First-principles data

Within DFT (PBEsol), MgS3Zn2 in Immm, orthorhombic is found to have a cell volume (Z = 2) of 196.3 Å³ and a volume per atom of 16.36 Å³.
MoNbTa in I4mm, tetragonal was studied in DFT (r2SCAN), where its cell volume equals 102.6 Å³ and its number of atoms in the cell equals 6.